DFT results

Calculations on Ti$_2$NiRh (P4/mmm) with DFT (r2SCAN) yield a compression modulus of 184 GPa.

With r²SCAN+U, we obtain for iron(II) molybdate (C2/m) a compression modulus of 167 GPa.

With DFT (PBEsol), we obtain for Ba3CaS4 (P4/mmm) a compression modulus of 48 GPa.

Calculations on Sc$_2$RhAl (P4/mmm) with DFT (r2SCAN) yield a compression modulus of 105 GPa.

Calculations on Sc$_3$IrC$_4$ (C2/m) with DFT (r2SCAN) yield a compression modulus of 202 GPa.

Calculations on Ba$_4$Ta$_3$VO$_{12}$ (Im$\bar{3}$m) with r²SCAN+U yield a compression modulus of 163 GPa.

Calculations on ordered InGaS$_{0.5}$Te$_{2.5}$ (Cm) with PET-OMat-S (machine-learned potential) yield a compression modulus of 18 GPa.

Calculations on HfH2Se2 (C2/m) with DFT (PBEsol) (remark: doubtful: it relaxed to a cell whose proportions differ from the given one's by over 8%) yield a compression modulus of 12 GPa.